Formula & Symmetry & Theory & Remark & Energy of mixing from Bi2TaNbO8 and Al2TaNbO8 in the P2 structure [meV/atom] \\
\hline
monoclinic AlBiTaNbO8 & P2, #3 & WC & doubtful: the cell and its end members may not have kept one structure & 85.84 \\